Calculated properties

We ran r²SCAN on β-Y2NCl3 (C2/m) and found that its shear modulus is 19.3 GPa, its Young's modulus is 46.9 GPa, its Poisson ratio is 0.21, its density is 3.59 g/cm³, its hydrostatic bulk modulus is 19.0 GPa and its universal anisotropy index is 2.9. When AgCrBr4 (P2/m) is calculated with r²SCAN+U+rVV10, the net moment is 0.00 μB per atom. We ran r²SCAN on cubic CrAg7 (No. 225) and found that its interband ε2 (0.5 eV) is 91, its interband ε2 (0.75 eV) is 70, its interband ε2 (1 eV) is 27, its interband ε2 (1.25 eV) is 15, its interband ε2 (1.5 eV) is 12 and its interband ε2 (2 eV) is 8.0. When scheelite-type lutetium orthovanadate (No. 88) (-0.8% biaxial strain in the (001) plane) is calculated with PBEsol, the mean electron mass is 2.06 electron masses.